Computed values

* rock-salt lead monoselenide, Se monovacancy (V(Se)), under the most favorable growth conditions for the defect: r²SCAN+rVV10 with HSE06 band edges (remark: further charges may be stable) formation energy E_f of the defect with charge +2 for a Fermi level at the top of the valence band 0.14 eV, formation energy E_f of the defect with charge +1 for a Fermi level at the top of the valence band 0.74 eV, formation energy E_f of the defect with charge 0 for a Fermi level at the top of the valence band 1.33 eV
* Li2Ba2SbAs in P-6m2, hexagonal, As monovacancy (V(As)), under the most favorable growth conditions for the defect: r²SCAN+rVV10 with HSE06 band edges formation energy E_f of the defect with charge +2 for a Fermi level at the top of the valence band -0.70 eV, formation energy E_f of the defect with charge +1 for a Fermi level at the top of the valence band -0.25 eV, formation energy E_f of the defect with charge 0 for a Fermi level at the top of the valence band 0.96 eV, formation energy E_f of the defect with charge -1 for a Fermi level at the top of the valence band 2.53 eV
* KCuZrSe3 in Cmcm, orthorhombic, F dopant on a Se site (F(Se)), 8f site at (0, 0.38, 0.55), most favorable growth conditions for the defect: r²SCAN with HSE06 band edges (remark: further charges may be stable) formation energy E_f of the defect with charge +1 for a Fermi level at the top of the valence band 0.53 eV
* HgCdO2 in R-3m, rhombohedral, N dopant on an O site (N(O)), atomic chemical potentials pinned by the products of host decomposition: r²SCAN with HSE06 band edges formation energy E_f of the defect with charge 0 for a Fermi level at the top of the valence band 4.25 eV, formation energy E_f of the defect with charge -1 for a Fermi level at the top of the valence band 5.90 eV